Formula; Symmetry; System; Theory; Adsorption energy of CO on a metal or metalloid ion [eV]; Adsorption energy of H2O on a metal or metalloid ion [eV]; Adsorption energy of CO on a metal or metalloid ion less that of H2O [eV]
orthorhombic VO (vanadium monoxide); Pmmn; (010)-oriented surface, on: cation; r2SCAN+U; -1.25; -0.71; -0.54